Simulation summary

Crystal; Space group; System; Method; Result
SnTe5; P2/m; -; r2SCAN+rVV10; occupied Te 5p band centre relative to E_F -3.02 eV
chalcopyrite AgAlS2; I-42d; biaxially strained by +2.4% in the (001) plane, cell otherwise fixed; GGA-PBEsol; lowest Γ-point phonon frequency excluding acoustic modes (imaginary reported as negative) 40.27 cm-1
Sr2YNbO6; Fm-3m; -; r2SCAN+rVV10; "density ρ 5.22 g cm⁻³; energy relative to competing phases 73 meV atom⁻¹; cohesive energy 6.59 eV atom⁻¹"
Tl4NpO5; I4/m; -; r²SCAN; "effective mass of electrons in the (001) plane 11 m_0; electron effective mass along c 1.6 m_0"
MnAlIrO6; P-31c; -; r2SCAN+U; "Mn 3d contribution to N(E_F) in states per eV per Mn atom 0.39; Al 3p contribution to N(E_F) in states per eV per Al atom 0.006; Ir 5d contribution to N(E_F) in states per eV per Ir atom 0.65; O 2p contribution to N(E_F) in states per eV per O atom 0.19"
ordered Mg0.5Zn0.5Se; P3m1; conduction electrons; r2SCAN + spin-orbit coupling; "max. power factor/τ (T = 300 K) 1.7 ×10¹⁰ W/(m K² s); max. power factor/τ (T = 600 K) 4.5 ×10¹⁰ W/(m K² s); max. power factor/τ (T = 900 K) 8.1 ×10¹⁰ W/(m K² s)"
BaMg(SO4)2; R-3; -; r²SCAN; "B/G 1.54; P-wave velocity V_P 5.29 km/s; transverse sound velocity 3.12 km/s; average speed of sound 3.45 km/s; Θ_D 441 K; minimum lattice thermal conductivity 1.2 W m-1 K-1"
Cs2AuH; Cmcm; -; r2SCAN+rVV10; incompressibility 13 GPa